Computed values

With Eliashberg theory (on r²SCAN's linear response, with PBEsol's spin-orbit correction), we obtain for tetragonal TaNb₂Te (P4/nmm, no. 129) (spin-orbit: if heavy) a superconducting critical temperature Tc from the isotropic Eliashberg equations of 6.3 K, a Tc (anisotropic Eliashberg, r2SCAN, any SOC correction included) of 7.6 K, a λep of 0.91, a logarithmic moment ω_log of the Eliashberg spectral function at the r2SCAN level, after any spin-orbit correction of 11.4 meV, a r2SCAN electronic specific heat coefficient γ, including any spin-orbit correction of 16.15 mJ/(mol K²) and a clean-limit λL (r2SCAN, SOC-corrected where applicable) of 85 nm.